Computed values

When orthorhombic PbTiO3 (lead titanium oxide) in Amm2, No. 38 is calculated with PBE, the unit cell volume is 130.4 Å³ and the number of atoms in the cell is 10.
When cubic Sr6Ga2O (strontium gallium oxide) in Fm-3m, No. 225 is calculated with r2SCAN+rVV10, the unit cell volume is 1136 Å³ and the number of formula units Z is 4.
We ran LDA on rhombohedral ZrTe2 (zirconium telluride) in R-3m, No. 166 and found that its unit-cell volume (hexagonal axes) is 525.0 Å³, its number of formula units Z is 6 and its volume per atom is 29.17 Å³.
We ran PET-OMat-S (machine-learned potential) on tetragonal La2Ag3Al4Ge (lanthanum silver aluminum germanide) in P-4m2, No. 115 and found that its cell volume V (Z = 1) is 213.9 Å³ and its volume per atom is 21.39 Å³.
We ran PBE+D3(BJ) on CdS in P-6m2 and found that its unit cell volume is 41.22 Å³ and its number of atoms in the cell is 2.
We ran r2SCAN on rhombohedral C2NbSi in R3m, No. 160 and found that its cell volume (hexagonal axes) is 147.6 Å³ and its number of atoms in the cell is 12.
We ran r2SCAN on Zr3C2P in P63/mmc and found that its unit cell volume is 178.6 Å³ and its number of formula units Z is 2.
We ran PET-OMAD-S (machine-learned potential) on MgZn2O3 in P3m1 and found that its unit cell volume is 71.05 Å³ and its number of atoms in the cell is 6.
When rhombohedral CaMgTi2O6 (calcium magnesium titanium oxide) in R3, No. 146 is calculated with PET-OMAD-S (machine-learned potential), the volume of the unit cell (hexagonal axes) is 329.4 Å³ and the number of atoms in the cell is 30.
We ran r2SCAN on tetragonal EuCo2As2 (europium cobalt arsenide) in I4/mmm, No. 139 and found that its volume of the unit cell (10 atoms) is 168.2 Å³.
When tetragonal Mg-Pt-Ni compound Mg2Pt9Ni in P4/mmm, No. 123 is calculated with r2SCAN, the unit-cell volume is 177.8 Å³, the number of atoms in the cell is 12 and the volume per atom is 14.82 Å³.
When triclinic Mo2S6Se2VW in P1, No. 1 is calculated with GFN1-xTB (tight binding) (remark: doubtful: it relaxed to a cell whose proportions differ from the given one's by over 8%), the volume of the conventional unit cell is 200.8 Å³ and the number of formula units Z is 1.
We ran r2SCAN on NbZrCN in R3m and found that its unit cell volume (hexagonal axes) is 140.9 Å³ and its number of atoms in the cell is 12.
We ran PET-OMAD-S (machine-learned potential) on Sc2Pd4ZnIn in C2 and found that its conventional cell volume (48 atoms) is 778.8 Å³.
We ran PBEsol on trigonal Sc2In3AlN6 (scandium indium aluminum nitride) in P3m1, No. 156 and found that its cell volume V is 136.9 Å³ and its number of atoms in the cell is 12.
We ran PET-MAD-S 1.6 (machine-learned potential) on BiPd in P21/c and found that its cell volume V (16 atoms) is 343.9 Å³.